First-principles data

* NaFeSn₂O₆ in C2/c, #15: PBEsol (remark: not the ground state) unit cell volume (40 atoms) 556.2 Å³
* α-CdSO₄: MACE-MPA-0 (machine-learned potential) cell volume 154.1 Å³, number of formula units Z 2, volume per atom 12.84 Å³
* BaThW4Si4C2 in P4/mmm: PBEsol cell volume V (12 atoms) 196.7 Å³
* ZrSeTe in C2/m: rVV10 unit cell volume (Z = 4) 347.6 Å³
* Mn₃CrO₆ in Ia3̄, #206: r2SCAN+U volume of the conventional unit cell 835.2 Å³, number of formula units Z 8
* RbAu₄In₆ in P6̄m2, #187: r2SCAN conventional cell volume (11 atoms) 259.6 Å³
* Zr₂Nb₂MoC₅ in R3̄m, #166: PBEsol unit cell volume (hexagonal axes) 345.8 Å³, number of formula units Z 3, volume per atom 11.53 Å³
* Cs3MgInSn3 in Pmn21: r2SCAN cell volume (16 atoms) 741.0 Å³
* ordered In₀.₆Ga₀.₄P₀.₄As₀.₆ in R3m, #160: LDA unit-cell volume (hexagonal axes, 30 atoms) 737.7 Å³
* Dy₃Ni₃Cu in Cmcm, #63: r2SCAN volume of the conventional unit cell 505.7 Å³, number of atoms in the cell 28, volume per atom 18.06 Å³
* Ag2SnS2Cl2 in R-3m: r2SCAN unit cell volume (hexagonal axes) 509.5 Å³, number of atoms in the cell 21
* zinc-blende InP in F-43m: optB86b-vdW unit cell volume (Z = 4) 207.6 Å³
* Ra₃CaN₂F₂ in Cm, #8: r2SCAN cell volume V (Z = 2) 358.6 Å³
* NaCaUBr₆ in P3̄1c, #163: r2SCAN+U unit-cell volume 619.6 Å³, number of formula units Z 2, volume per atom 34.42 Å³
* Ca3Rh(CN)3 in P63/m: r2SCAN unit cell volume 321.4 Å³, number of atoms in the cell 20, volume per atom 16.07 Å³
* Pt₂AuCu in P4/mmm, #123: PBEsol unit cell volume 58.71 Å³, number of formula units Z 1, volume per atom 14.68 Å³